- tetragonal LuTiN2 (P4/mmm): PBE cell volume (Z = 1) 46.11 Å³
- monoclinic K2FeO3 (C2/c): r²SCAN+U cell volume (Z = 4) 366.5 Å³, volume per atom 15.27 Å³
- tetragonal Ru7Al (I4/mmm): HSE06 cell volume 214.9 Å³, number of formula units Z 2
- tetragonal Pb2HfZrO6 (P4/mmm): PBEsol cell volume 140.4 Å³, number of atoms in the cell 10
- InGaS2 (R3m): r²SCAN+D3(BJ) cell volume (hexagonal axes, 12 atoms) 284.7 Å³, volume per atom 23.72 Å³
- monoclinic CdZrSi2O7 (C2): r2SCAN cell volume (22 atoms) 272.1 Å³
- perovskite Ti3AlC: SevenNet-l3i5 (machine-learned potential) cell volume (Z = 1) 73.10 Å³
- trigonal AuPd2NiSn2 (P3m1): r2SCAN cell volume 99.38 Å³, number of formula units Z 1